Simulation summary

Sc2NiCu6 [#12] | r2SCAN | orbital-resolved DOS at EF for Sc 3d (eV⁻¹ per Sc atom): 0.60 | orbital-resolved DOS at EF for Ni 3d (eV⁻¹ per Ni atom): 0.31 | orbital-resolved DOS at EF for Cu 3d (eV⁻¹ per Cu atom): 0.079
Rh2PtGa3 [#164] | r2SCAN | orbital-resolved DOS at EF for Rh 4d (eV⁻¹ per Rh atom): 1.06 | orbital-resolved DOS at EF for Pt 5d (eV⁻¹ per Pt atom): 0.61 | orbital-resolved DOS at EF for Ga 4s (eV⁻¹ per Ga atom): 0.11 | orbital-resolved DOS at EF for Ga 4p (eV⁻¹ per Ga atom): 0.29
Sc4CuC2 [#63] | r2SCAN | orbital-resolved DOS at EF for Sc 3d (eV⁻¹ per Sc atom): 0.59 | orbital-resolved DOS at EF for Cu 3d (eV⁻¹ per Cu atom): 0.063 | orbital-resolved DOS at EF for C 2p (eV⁻¹ per C atom): 0.12
Mg5FeRh6 [#71] | r2SCAN | orbital-resolved DOS at EF for Fe 3d (eV⁻¹ per Fe atom): 0.34 | orbital-resolved DOS at EF for Rh 4d (eV⁻¹ per Rh atom): 0.58
BaAgSb2 [#129] | r2SCAN+rVV10 | orbital-resolved DOS at EF for Ba 5d (eV⁻¹ per Ba atom): 0.51 | orbital-resolved DOS at EF for Ag 4d (eV⁻¹ per Ag atom): 0.26 | orbital-resolved DOS at EF for Sb 5s (eV⁻¹ per Sb atom): 0.019 | orbital-resolved DOS at EF for Sb 5p (eV⁻¹ per Sb atom): 1.06
SrCa7Mn6Ti2O20 [P1] | r2SCAN+U | orbital-resolved DOS at EF for Sr 4d (eV⁻¹ per Sr atom): 0.004 | orbital-resolved DOS at EF for Ca 3d (eV⁻¹ per Ca atom): 0.003 | orbital-resolved DOS at EF for Mn 3d (eV⁻¹ per Mn atom): 0.13 | orbital-resolved DOS at EF for Ti 3d (eV⁻¹ per Ti atom): 0.003 | orbital-resolved DOS at EF for O 2p (eV⁻¹ per O atom): 0.027
Nb6FeGa2 [P-62m] | r2SCAN | orbital-resolved DOS at EF for Nb 4d (eV⁻¹ per Nb atom): 0.66 | orbital-resolved DOS at EF for Fe 3d (eV⁻¹ per Fe atom): 0.69 | orbital-resolved DOS at EF for Ga 4s (eV⁻¹ per Ga atom): 0.011 | orbital-resolved DOS at EF for Ga 4p (eV⁻¹ per Ga atom): 0.16
Y2CoGe4 [#38] | r2SCAN | orbital-resolved DOS at EF for Y 4d (eV⁻¹ per Y atom): 0.42 | orbital-resolved DOS at EF for Co 3d (eV⁻¹ per Co atom): 0.98 | orbital-resolved DOS at EF for Ge 4s (eV⁻¹ per Ge atom): 0.040 | orbital-resolved DOS at EF for Ge 4p (eV⁻¹ per Ge atom): 0.25
TiCu4Zn3 [#123] | r2SCAN | orbital-resolved DOS at EF for Ti 3d (eV⁻¹ per Ti atom): 1.64 | orbital-resolved DOS at EF for Cu 3d (eV⁻¹ per Cu atom): 0.10 | orbital-resolved DOS at EF for Zn 3d (eV⁻¹ per Zn atom): 0.008
Mg8Ag2Sn [#12] | r2SCAN | orbital-resolved DOS at EF for Ag 4d (eV⁻¹ per Ag atom): 0.019 | orbital-resolved DOS at EF for Sn 5s (eV⁻¹ per Sn atom): 0.049 | orbital-resolved DOS at EF for Sn 5p (eV⁻¹ per Sn atom): 0.36
ScMgAg4 [#12] | r2SCAN | orbital-resolved DOS at EF for Sc 3d (eV⁻¹ per Sc atom): 1.11 | orbital-resolved DOS at EF for Ag 4d (eV⁻¹ per Ag atom): 0.034
Mn2Te3 [#12] | r2SCAN+rVV10 | orbital-resolved DOS at EF for Mn 3d (eV⁻¹ per Mn atom): 0.12 | orbital-resolved DOS at EF for Te 5s (eV⁻¹ per Te atom): 0.006 | orbital-resolved DOS at EF for Te 5p (eV⁻¹ per Te atom): 0.40
Cu2GaSnTe4 [#121] | r2SCAN+rVV10 | orbital-resolved DOS at EF for Te 5p (eV⁻¹ per Te atom): 0.37
Y3Mg3RhPdCu [#174] | r2SCAN | orbital-resolved DOS at EF for Y 4d (eV⁻¹ per Y atom): 1.31 | orbital-resolved DOS at EF for Rh 4d (eV⁻¹ per Rh atom): 0.32 | orbital-resolved DOS at EF for Pd 4d (eV⁻¹ per Pd atom): 0.13 | orbital-resolved DOS at EF for Cu 3d (eV⁻¹ per Cu atom): 0.10
YPt4Cu [F-43m] | r2SCAN | orbital-resolved DOS at EF for Y 4d (eV⁻¹ per Y atom): 0.52 | orbital-resolved DOS at EF for Pt 5d (eV⁻¹ per Pt atom): 0.63 | orbital-resolved DOS at EF for Cu 3d (eV⁻¹ per Cu atom): 0.065
BaAlSn [#62] | r2SCAN | orbital-resolved DOS at EF for Ba 5d (eV⁻¹ per Ba atom): 0.26 | orbital-resolved DOS at EF for Al 3p (eV⁻¹ per Al atom): 0.18 | orbital-resolved DOS at EF for Sn 5s (eV⁻¹ per Sn atom): 0.025 | orbital-resolved DOS at EF for Sn 5p (eV⁻¹ per Sn atom): 0.17
BaZr2As2O [#123] | r2SCAN | orbital-resolved DOS at EF for Ba 5d (eV⁻¹ per Ba atom): 0.19 | orbital-resolved DOS at EF for Zr 4d (eV⁻¹ per Zr atom): 0.86 | orbital-resolved DOS at EF for As 4s (eV⁻¹ per As atom): 0.011 | orbital-resolved DOS at EF for As 4p (eV⁻¹ per As atom): 0.15 | orbital-resolved DOS at EF for O 2p (eV⁻¹ per O atom): 0.059
EuMnNH2 [#123] | r2SCAN | orbital-resolved DOS at EF for Eu 5d (eV⁻¹ per Eu atom): 0.12 | orbital-resolved DOS at EF for Eu 4f (eV⁻¹ per Eu atom): 1.00 | orbital-resolved DOS at EF for Mn 3d (eV⁻¹ per Mn atom): 0.72 | orbital-resolved DOS at EF for N 2p (eV⁻¹ per N atom): 0.17 | orbital-resolved DOS at EF for H 1s (eV⁻¹ per H atom): 0.044
Ba2In6Sn3 [#189] | r2SCAN | orbital-resolved DOS at EF for Ba 5d (eV⁻¹ per Ba atom): 0.42 | orbital-resolved DOS at EF for In 5s (eV⁻¹ per In atom): 0.17 | orbital-resolved DOS at EF for In 5p (eV⁻¹ per In atom): 0.25 | orbital-resolved DOS at EF for Sn 5s (eV⁻¹ per Sn atom): 0.076 | orbital-resolved DOS at EF for Sn 5p (eV⁻¹ per Sn atom): 0.43
Y3Ni5Si [#74] | r2SCAN | orbital-resolved DOS at EF for Y 4d (eV⁻¹ per Y atom): 0.56 | orbital-resolved DOS at EF for Ni 3d (eV⁻¹ per Ni atom): 0.43 | orbital-resolved DOS at EF for Si 3p (eV⁻¹ per Si atom): 0.41
La3Zn3In2 [#63] | r2SCAN | orbital-resolved DOS at EF for La 5d (eV⁻¹ per La atom): 0.94 | orbital-resolved DOS at EF for La 4f (eV⁻¹ per La atom): 0.11 | orbital-resolved DOS at EF for Zn 3d (eV⁻¹ per Zn atom): 0.010 | orbital-resolved DOS at EF for In 5s (eV⁻¹ per In atom): 0.017 | orbital-resolved DOS at EF for In 5p (eV⁻¹ per In atom): 0.45
YNi5B2 [#71] | r2SCAN | orbital-resolved DOS at EF for Y 4d (eV⁻¹ per Y atom): 0.56 | orbital-resolved DOS at EF for Ni 3d (eV⁻¹ per Ni atom): 0.47 | orbital-resolved DOS at EF for B 2p (eV⁻¹ per B atom): 0.31
Hf5Fe6Al [#71] | r2SCAN | orbital-resolved DOS at EF for Hf 5d (eV⁻¹ per Hf atom): 0.10 | orbital-resolved DOS at EF for Fe 3d (eV⁻¹ per Fe atom): 0.21 | orbital-resolved DOS at EF for Al 3p (eV⁻¹ per Al atom): 0.20
AgAu12Al6 [#148] | r2SCAN | orbital-resolved DOS at EF for Ag 4d (eV⁻¹ per Ag atom): 0.043 | orbital-resolved DOS at EF for Au 5d (eV⁻¹ per Au atom): 0.077 | orbital-resolved DOS at EF for Al 3p (eV⁻¹ per Al atom): 0.33
LaBe13 [Fm-3c] | r2SCAN | orbital-resolved DOS at EF for La 5d (eV⁻¹ per La atom): 0.63 | orbital-resolved DOS at EF for La 4f (eV⁻¹ per La atom): 0.044
Hf3NiAl3Si2 [#189] | r2SCAN | orbital-resolved DOS at EF for Hf 5d (eV⁻¹ per Hf atom): 0.91 | orbital-resolved DOS at EF for Ni 3d (eV⁻¹ per Ni atom): 0.57 | orbital-resolved DOS at EF for Al 3p (eV⁻¹ per Al atom): 0.15 | orbital-resolved DOS at EF for Si 3p (eV⁻¹ per Si atom): 0.10
DyCuPb [P63mc] | r2SCAN | orbital-resolved DOS at EF for Dy 5d (eV⁻¹ per Dy atom): 0.22 | orbital-resolved DOS at EF for Cu 3d (eV⁻¹ per Cu atom): 0.033 | orbital-resolved DOS at EF for Pb 6s (eV⁻¹ per Pb atom): 0.003 | orbital-resolved DOS at EF for Pb 6p (eV⁻¹ per Pb atom): 0.072
VFeNiPt [I-4m2] | r2SCAN | orbital-resolved DOS at EF for V 3d (eV⁻¹ per V atom): 0.98 | orbital-resolved DOS at EF for Fe 3d (eV⁻¹ per Fe atom): 0.69 | orbital-resolved DOS at EF for Ni 3d (eV⁻¹ per Ni atom): 0.66 | orbital-resolved DOS at EF for Pt 5d (eV⁻¹ per Pt atom): 0.34
WNi12In3 [#123] | r2SCAN | orbital-resolved DOS at EF for W 5d (eV⁻¹ per W atom): 0.24 | orbital-resolved DOS at EF for Ni 3d (eV⁻¹ per Ni atom): 0.46 | orbital-resolved DOS at EF for In 5s (eV⁻¹ per In atom): 0.054 | orbital-resolved DOS at EF for In 5p (eV⁻¹ per In atom): 0.12
La6CuAg5 [Cmmm] | r2SCAN | orbital-resolved DOS at EF for La 5d (eV⁻¹ per La atom): 1.07 | orbital-resolved DOS at EF for La 4f (eV⁻¹ per La atom): 0.12 | orbital-resolved DOS at EF for Cu 3d (eV⁻¹ per Cu atom): 0.11 | orbital-resolved DOS at EF for Ag 4d (eV⁻¹ per Ag atom): 0.068
VMnB4 [#191] | r2SCAN | orbital-resolved DOS at EF for V 3d (eV⁻¹ per V atom): 0.96 | orbital-resolved DOS at EF for Mn 3d (eV⁻¹ per Mn atom): 0.55 | orbital-resolved DOS at EF for B 2p (eV⁻¹ per B atom): 0.061
Rh3SnB [#166] | r2SCAN | orbital-resolved DOS at EF for Rh 4d (eV⁻¹ per Rh atom): 0.81 | orbital-resolved DOS at EF for Sn 5s (eV⁻¹ per Sn atom): 0.13 | orbital-resolved DOS at EF for Sn 5p (eV⁻¹ per Sn atom): 0.18 | orbital-resolved DOS at EF for B 2p (eV⁻¹ per B atom): 0.086